{"compound": "wurtz-stannite Ag₂CdSiS₄", "system": "[010], [100] shear strain component = +2.4%", "method": "PET-OMAD-S (machine-learned potential)", "remark": "without LO-TO splitting", "highest optical phonon frequency at Γ [cm-1]": 511}
{"compound": "triclinic O6 Sc2 V1 Zn1", "space_group": "P1, no. 1", "method": "r2SCAN+U", "remark": "without LO-TO splitting", "highest optical phonon frequency at Γ [cm-1]": 705}